Simulation summary

DD-r2SCANH predicts that CuAgMnSiS<sub>4</sub> (#82) (remark: another spin order may be lower) has a magnetic moment per formula unit of 5.00 μB.
r2SCAN+rVV10 predicts that Fe<sub>2</sub>AlSb (#187) has a magnetic moment per formula unit of 0.00 μB.
r2SCAN+rVV10 predicts that CuAu<sub>2</sub>TaTe<sub>4</sub> (#23) has a magnetic moment per formula unit of 0.00 μB.
r2SCAN+U gives NaCoFeF<sub>6</sub> (#163) a magnetic moment per formula unit of 0.00 μB.
GGA-PBEsol gives LaRhIn (#189) a magnetic moment per formula unit of 0.00 μB.
TM gives Fe<sub>3</sub>Ir<sub>13</sub> (#38) (remark: other calculations of this phase find no net moment) a magnetic moment per formula unit of 8.69 μB.
r²SCAN predicts that Li2Ba2MnO4F3 (P-421m) has a magnetic moment per formula unit of 0.00 μB.
r²SCAN predicts that Ag<sub>2</sub>FeSe<sub>2</sub>O<sub>6</sub> (#166) (remark: not the ground state) has a magnetic moment per formula unit of 4.01 μB.
GGA-PBEsol gives KNaMnH<sub>6</sub> (#119) (remark: another spin order may be lower) a magnetic moment per formula unit of 3.00 μB.
r²SCAN gives Cr<sub>3</sub>GeN (#63) a magnetic moment per formula unit of 0.00 μB.
r2SCAN+rVV10 gives Zr3AlC2 (P-3m1) a magnetic moment per formula unit of 0.00 μB.
r²SCAN predicts that Cr3NiRh4 (I4/mmm) has a magnetic moment per formula unit of 0.00 μB.
r²SCAN gives CuC4N6 (P42/mnm) (remark: another spin order may be lower) a magnetic moment per formula unit of 1.00 μB.
r²SCAN gives Be<sub>16</sub>C<sub>3</sub>N<sub>7</sub> (#166) a magnetic moment per formula unit of 0.00 μB.
r²SCAN gives Sr<sub>2</sub>Ca<sub>2</sub>P<sub>2</sub>O (#139) a magnetic moment per formula unit of 0.00 μB.
r²SCAN gives LaMnSb<sub>2</sub> (#129) (remark: the magnetic order is undecided) a magnetic moment per formula unit of 0.00 μB.